Computed values

Q: What does r2SCAN give for EuBe13 (space group Fm-3c)?
A: The average atomic basin volume of europium from Bader analysis is 17.3 Å3 and the average atomic basin volume of beryllium from Bader analysis is 9.1 Å3.

Task: estimate the r2SCAN result for Ag2AuGe (space group C2/c).
Answer: average atomic basin volume of silver from Bader analysis 17.2 Å3, average atomic basin volume of gold from Bader analysis 20.7 Å3 and average atomic basin volume of germanium from Bader analysis 16.5 Å3

Q: What does r2SCAN+U give for TbCuB5O10 (space group Ibam)?
A: The average atomic basin volume of terbium from Bader analysis is 13.3 Å3, the average atomic basin volume of copper from Bader analysis is 9.3 Å3, the average atomic basin volume of boron from Bader analysis is 1.5 Å3 and the average atomic basin volume of oxygen from Bader analysis is 13.9 Å3.

Task: estimate the r2SCAN result for La2PtZn (space group Amm2).
Answer: average atomic basin volume of lanthanum from Bader analysis 25.0 Å3, average atomic basin volume of platinum from Bader analysis 31.6 Å3 and average atomic basin volume of zinc from Bader analysis 23.8 Å3

Task: estimate the r2SCAN result for ZrAg4Zn5 (space group P4/mmm).
Answer: average atomic basin volume of zirconium from Bader analysis 16.6 Å3, average atomic basin volume of silver from Bader analysis 18.0 Å3 and average atomic basin volume of zinc from Bader analysis 14.5 Å3

Q: What does r2SCAN give for MnAlCr4S8 (space group F-43m)?
A: The average atomic basin volume of manganese from Bader analysis is 13.7 Å3, the average atomic basin volume of aluminum from Bader analysis is 5.8 Å3, the average atomic basin volume of chromium from Bader analysis is 9.8 Å3 and the average atomic basin volume of sulfur from Bader analysis is 24.4 Å3.

Task: estimate the r2SCAN result for Mg2Cu3Au4 (space group C2/m).
Answer: average atomic basin volume of magnesium from Bader analysis 5.4 Å3, average atomic basin volume of copper from Bader analysis 13.4 Å3 and average atomic basin volume of gold from Bader analysis 21.9 Å3

Task: estimate the r2SCAN+U+rVV10 result for Pb2CuO2Cl2 (space group I4/mmm).
Answer: average atomic basin volume of lead from Bader analysis 20.3 Å3, average atomic basin volume of copper from Bader analysis 9.5 Å3, average atomic basin volume of oxygen from Bader analysis 11.7 Å3 and average atomic basin volume of chlorine from Bader analysis 26.0 Å3

Q: What does r2SCAN give for V4C2P (space group Cmcm)?
A: The average atomic basin volume of vanadium from Bader analysis is 8.9 Å3, the average atomic basin volume of carbon from Bader analysis is 10.8 Å3 and the average atomic basin volume of phosphorus from Bader analysis is 17.3 Å3.

Task: estimate the r2SCAN result for Mg2Ni5P3 (space group Cmc2_1).
Answer: average atomic basin volume of magnesium from Bader analysis 5.2 Å3, average atomic basin volume of nickel from Bader analysis 12.7 Å3 and average atomic basin volume of phosphorus from Bader analysis 17.1 Å3

Task: estimate the r2SCAN+rVV10 result for La3CAs (space group Cmcm).
Answer: average atomic basin volume of lanthanum from Bader analysis 25.0 Å3, average atomic basin volume of carbon from Bader analysis 19.4 Å3 and average atomic basin volume of arsenic from Bader analysis 32.5 Å3

Q: What does r2SCAN+rVV10 give for C12H24N3O12Sm (space group R3)?
A: The average atomic basin volume of nitrogen from Bader analysis is 13.1 Å3, the average atomic basin volume of hydrogen from Bader analysis is 4.5 Å3, the average atomic basin volume of samarium from Bader analysis is 14.6 Å3, the average atomic basin volume of carbon from Bader analysis is 7.0 Å3 and the average atomic basin volume of oxygen from Bader analysis is 16.0 Å3.

Q: What does r2SCAN give for CaCu2O3 (space group Pmmn)?
A: The average atomic basin volume of calcium from Bader analysis is 11.5 Å3, the average atomic basin volume of copper from Bader analysis is 11.5 Å3 and the average atomic basin volume of oxygen from Bader analysis is 12.8 Å3.

Q: What does r2SCAN give for Rh2Zn13 (space group P-1)?
A: The average atomic basin volume of rhodium from Bader analysis is 17.6 Å3 and the average atomic basin volume of zinc from Bader analysis is 13.6 Å3.

Q: What does r2SCAN+rVV10 give for Cs3Nb2Br9 (space group P6_3/mmc)?
A: The average atomic basin volume of cesium from Bader analysis is 36.8 Å3, the average atomic basin volume of niobium from Bader analysis is 14.1 Å3 and the average atomic basin volume of bromine from Bader analysis is 35.9 Å3.

Q: What does r2SCAN+rVV10 give for Rb3Ag2RhCl9 (space group P-3m1)?
A: The average atomic basin volume of rubidium from Bader analysis is 27.4 Å3, the average atomic basin volume of silver from Bader analysis is 16.2 Å3, the average atomic basin volume of rhodium from Bader analysis is 13.5 Å3 and the average atomic basin volume of chlorine from Bader analysis is 27.7 Å3.

Task: estimate the r2SCAN result for MgNbF6 (space group C2/m).
Answer: average atomic basin volume of magnesium from Bader analysis 4.5 Å3, average atomic basin volume of niobium from Bader analysis 10.5 Å3 and average atomic basin volume of fluorine from Bader analysis 15.9 Å3

Q: What does r2SCAN give for Tb2SiO4Se (space group Pbcm)?
A: The average atomic basin volume of terbium from Bader analysis is 14.2 Å3, the average atomic basin volume of silicon from Bader analysis is 2.7 Å3, the average atomic basin volume of oxygen from Bader analysis is 13.0 Å3 and the average atomic basin volume of selenium from Bader analysis is 30.0 Å3.

Task: estimate the r2SCAN result for VCuSb (space group P4/nmm).
Answer: average atomic basin volume of vanadium from Bader analysis 11.5 Å3, average atomic basin volume of copper from Bader analysis 14.2 Å3 and average atomic basin volume of antimony from Bader analysis 24.3 Å3

Task: estimate the r2SCAN result for Sr2AgGe (space group Fm-3m).
Answer: average atomic basin volume of strontium from Bader analysis 20.4 Å3, average atomic basin volume of silver from Bader analysis 33.2 Å3 and average atomic basin volume of germanium from Bader analysis 40.1 Å3

Task: estimate the r2SCAN+rVV10 result for Ra2OI2 (space group Ibam).
Answer: average atomic basin volume of radium from Bader analysis 32.8 Å3, average atomic basin volume of oxygen from Bader analysis 17.0 Å3 and average atomic basin volume of iodine from Bader analysis 54.0 Å3

Task: estimate the r2SCAN+rVV10 result for Hg2Cr2O8·H2O (space group C2/c).
Answer: average atomic basin volume of mercury from Bader analysis 18.3 Å3, average atomic basin volume of chromium from Bader analysis 7.2 Å3, average atomic basin volume of oxygen from Bader analysis 14.8 Å3 and average atomic basin volume of hydrogen from Bader analysis 2.1 Å3

Task: estimate the r2SCAN result for SrNiP (space group P6_3/mmc).
Answer: average atomic basin volume of strontium from Bader analysis 18.3 Å3, average atomic basin volume of nickel from Bader analysis 17.0 Å3 and average atomic basin volume of phosphorus from Bader analysis 24.2 Å3

Task: estimate the r2SCAN result for La4Co3C5 (space group C2/m).
Answer: average atomic basin volume of lanthanum from Bader analysis 22.2 Å3, average atomic basin volume of cobalt from Bader analysis 16.5 Å3 and average atomic basin volume of carbon from Bader analysis 13.1 Å3